Calculated properties

## SrGa2Se4 (I-4)
r2SCAN+D3 results
net moment: 0.00 μB per atom

## Br1 I1 Se1 Zn2 (#44)
HSE06+D3 results
net moment: 0.00 μB per atom

## cadmium metasilicate (CdSiO3) (#167)
HSE results
net moment: 0.00 μB per atom

## Mg2 P2 Se6 (#14)
r2SCAN+rVV10 results
net moment: 0.00 μB per atom

## Ba1 La1 Ni1 O6 Ru1 (#146)
r²SCAN results
net moment: 0.00 μB per atom

## B1 Lu2 S3 Ti2 (#164)
GGA-PBE results
net moment: 0.00 μB per atom

## LaCo4B4 (P42/n)
r²SCAN results
net moment: 0.33 μB per atom

## Cl5 F1 V2 (#43)
r²SCAN results
net moment: 0.00 μB per atom